| Crystal | Space group | System | Functional | Electronic density of states near the Fermi level (within about 0.2 eV) [states/eV per atom] | Average of the two in-plane principal stresses (tension taken as positive) [GPa] |
|---|---|---|---|---|---|
| Sn2Rh | I4/mcm, No. 140 | +2% biaxial strain in the (001) plane | LAK | 0.362 | 3.712 |